At the DFT-PBEsol level, GeSiCSn (space group P3m1) shows a conventional cell volume (12 atoms) of 220.0 Å³.
According to DFT-r2SCAN, Al3Ga5GeO14 (space group C2/m) has a conventional cell volume (92 atoms) of 939.3 Å³.
According to r2SCAN+rVV10, InYTe2 (space group R-3m) has a conventional cell volume (hexagonal axes, 12 atoms) of 399.0 Å³ and a volume per atom of 33.25 Å³.
At the DFT (LDA) level, CaBaTi2O6 (space group Amm2) shows a conventional cell volume of 239.2 Å³, a number of formula units Z of 2 and a volume per atom of 11.96 Å³.